Calculated properties

Q: What does DFT-r2SCAN give for SrAg2VS4 in I222 (remark: metallic, and in good metals electrons carry most of the heat)?
A: The B/G is 3.06, the speed of sound (longitudinal) is 3.99 km/s, the vt is 1.90 km/s, the mean sound velocity vm is 2.14 km/s, the Debye temperature TD is 227 K and the minimum lattice thermal conductivity is 0.55 W/m·K.

Task: estimate the DFT-r2SCAN result for Y3PSe2 in Immm, orthorhombic (remark: metallic, and in good metals electrons carry most of the heat).
Answer: B/G 1.62, speed of sound (longitudinal) 5.34 km/s, vt 3.11 km/s, mean sound velocity vm 3.45 km/s, Debye temperature TD 358 K and minimum lattice thermal conductivity 0.78 W/m·K

Task: estimate the r2SCAN+rVV10 result for BaSrMgTe3 in Pnma, orthorhombic.
Answer: B/G 1.85, speed of sound (longitudinal) 3.40 km/s, vt 1.91 km/s, mean sound velocity vm 2.12 km/s, Debye temperature TD 193 K and minimum lattice thermal conductivity 0.37 W/m·K

Task: estimate the DFT-r2SCAN result for VNiPt2 in Pmmn (remark: metallic, and in good metals electrons carry most of the heat).
Answer: B/G 2.74, speed of sound (longitudinal) 5.02 km/s, vt 2.49 km/s, mean sound velocity vm 2.79 km/s, Debye temperature TD 350 K and minimum lattice thermal conductivity 0.99 W/m·K

Task: estimate the DFT-r2SCAN result for ScZr2Nb in P4/mmm (remark: metallic, and in good metals electrons carry most of the heat).
Answer: B/G 2.95, speed of sound (longitudinal) 4.54 km/s, vt 2.19 km/s, mean sound velocity vm 2.47 km/s, Debye temperature TD 261 K and minimum lattice thermal conductivity 0.63 W/m·K

Q: What does DFT-r2SCAN give for Sr3Ir4Zn4 in I-43m, cubic (remark: metallic, and in good metals electrons carry most of the heat)?
A: The B/G is 2.03, the speed of sound (longitudinal) is 4.10 km/s, the vt is 2.23 km/s, the mean sound velocity vm is 2.49 km/s, the Debye temperature TD is 268 K and the minimum lattice thermal conductivity is 0.62 W/m·K.

Task: estimate the DFT-r2SCAN result for Ba5YO6 in C2/m, monoclinic (remark: metallic, and in good metals electrons carry most of the heat).
Answer: B/G 1.98, speed of sound (longitudinal) 4.73 km/s, vt 2.60 km/s, mean sound velocity vm 2.90 km/s, Debye temperature TD 320 K and minimum lattice thermal conductivity 0.76 W/m·K

Q: What does DFT-r2SCAN give for Zr4GaC2Bi in P-6m2, hexagonal (remark: metallic, and in good metals electrons carry most of the heat)?
A: The B/G is 1.61, the speed of sound (longitudinal) is 5.54 km/s, the vt is 3.23 km/s, the mean sound velocity vm is 3.58 km/s, the Debye temperature TD is 408 K and the minimum lattice thermal conductivity is 0.98 W/m·K.

Q: What does r2SCAN+rVV10 give for BaLaPt2Sb2 in P-3m1, trigonal (remark: metallic, and in good metals electrons carry most of the heat)?
A: The B/G is 2.63, the speed of sound (longitudinal) is 3.62 km/s, the vt is 1.82 km/s, the mean sound velocity vm is 2.04 km/s, the Debye temperature TD is 202 K and the minimum lattice thermal conductivity is 0.44 W/m·K.

Task: estimate the DFT-r2SCAN result for La3Rh2Al9 in Immm (remark: metallic, and in good metals electrons carry most of the heat).
Answer: B/G 1.49, speed of sound (longitudinal) 5.68 km/s, vt 3.38 km/s, mean sound velocity vm 3.74 km/s, Debye temperature TD 410 K and minimum lattice thermal conductivity 0.94 W/m·K

Q: What does DFT-r2SCAN give for Yb2Cr2C3 in C2/m, monoclinic (remark: metallic, and in good metals electrons carry most of the heat)?
A: The B/G is 2.16, the speed of sound (longitudinal) is 4.87 km/s, the vt is 2.61 km/s, the mean sound velocity vm is 2.91 km/s, the Debye temperature TD is 366 K and the minimum lattice thermal conductivity is 1.0 W/m·K.

Task: estimate the DFT-r2SCAN result for Co5Ni2 in C2/m, monoclinic (remark: metallic, and in good metals electrons carry most of the heat).
Answer: B/G 2.31, speed of sound (longitudinal) 6.16 km/s, vt 3.23 km/s, mean sound velocity vm 3.61 km/s, Debye temperature TD 488 K and minimum lattice thermal conductivity 1.4 W/m·K